Formula  Space group  Case  Method  Theoretical bandgap energy [eV]  expt.
ZnTiN2  #115  -  G0W0 with spin-orbit coupling  2.6  -
Cu2HfP2  #164  at 8 GPa  optB88-vdW  0.0  -
CrSnSe4  #12  -  HSE06 hybrid DFT  0.0  -
NpHf2Se6  #12  -  r2SCAN+rVV10  1.1  -
BaAuP  #63  -  HSE06 hybrid DFT  0.2  -
zinc-blende CdSe  F-43m  +1% uniaxial strain along [110]  r2SCAN+D3(BJ)  1.0  unstrained CdSe (zincblende, F-43m): band gap = 1.67 eV
Al3PAs2  #156  -  evGW0@PBEsol  2.4  -
LaYSe3  #59  -  HSE06 hybrid DFT  1.2  -
BaOsGeO6  #149  -  HSE06 hybrid DFT  1.4  -
SrCuS2  P4/nmm  -  HSE06 hybrid DFT  0.0  -
Ca2YWO6  #12  -  HSE06 hybrid DFT  1.4  -
TlCuZrSe2S  #63  -  HSE06 hybrid DFT  1.2  -